Computed values

r2SCAN gives the neutral point defect V_{Er} in hexagonal Er5Tl3 (P63/mcm) (Wyckoff position 4d (1/3, 2/3, 0), Er-rich conditions) an unrelaxed E_form of 2.70 eV.
r2SCAN predicts that green phase BaCuDy2O5 (600 K) has a phonon frequency below which 50% of the heat is carried of 50 cm-1 and a phonon frequency below which 90% of the heat is carried of 152 cm-1.
PET-OMAD-S (machine-learned potential) predicts that monoclinic ClHfS2Tl (P21/m) has a G_VRH of 12.88 GPa, a VRH Young's modulus of 33.66 GPa, a polycrystalline Poisson's ratio ν (Hill average) of 0.306, a polycrystalline P-wave velocity of 2.710 km s⁻¹, a polycrystalline transverse sound velocity of 1.432 km s⁻¹ and a Debye temperature Θ_D from the average sound velocity of 161.9 K.
r2SCAN + SOC gives tetragonal CoNi5Zn4 (P4/mmm) a m_orb(Co) for M ∥ c of 0.085 μB and a local orbital moment on Co for spin quantisation along the a axis of 0.078 μB.